{"compound": "rorisite (CaFCl)", "method": "GGA-PBE", "cell volume (6 atoms) [Å³]": 106.3}
{"compound": "Pt8Bi2Te", "space_group": "P4/mmm", "method": "GGA-PBEsol", "cell volume (11 atoms) [Å³]": 198.9}
{"compound": "Cs3SbO4", "space_group": "Imm2", "method": "GGA-PBEsol", "cell volume [Å³]": 415.0, "number of atoms in the cell": 16}
{"compound": "spinel CuCr2Se4", "method": "LDA", "cell volume (56 atoms) [Å³]": 1028}
{"compound": "RbLiSnTe2", "space_group": "C2/m", "method": "r2SCAN+rVV10", "cell volume (Z = 4) [Å³]": 682.8}
{"compound": "Rb2CO3", "space_group": "P63/mcm", "method": "GGA-PBE", "cell volume (Z = 2) [Å³]": 216.5}
{"compound": "zinc-blende indium(III) phosphide", "method": "PET-MAD-S 1.6+D3(BJ) (machine-learned potential)", "cell volume (Z = 4) [Å³]": 202.9, "volume per atom [Å³]": 25.36}
{"compound": "Zn2Pt3O8", "space_group": "C2/m", "method": "r²SCAN", "cell volume [Å³]": 300.6, "number of atoms in the cell": 26, "volume per atom [Å³]": 11.56}
{"compound": "TiAuIn", "space_group": "F-43m", "method": "r²SCAN", "cell volume (12 atoms) [Å³]": 249.4}
{"compound": "Hf3SiO8", "space_group": "C2/m", "method": "PET-OMAD-S (machine-learned potential)", "cell volume [Å³]": 267.0, "number of atoms in the cell": 24, "volume per atom [Å³]": 11.13}
{"compound": "Na2ZnGe2S6", "space_group": "Cc", "method": "LDA", "cell volume [Å³]": 953.5, "number of formula units Z": 4}
{"compound": "Sr2GaAsO6", "space_group": "Fm-3m", "method": "r²SCAN", "cell volume [Å³]": 446.4, "number of formula units Z": 4, "volume per atom [Å³]": 11.16}